1. Sn$_4$TeS$_3$ (Pm-3m, no. 221): r2SCAN+rVV10 density 5.51 g/cm3, decomposition energy ΔE$_d$ (compound minus competing phases) 149 meV per atom, cohesive energy 3.51 eV atom⁻¹, D(E$_F$) 0.04 per eV per atom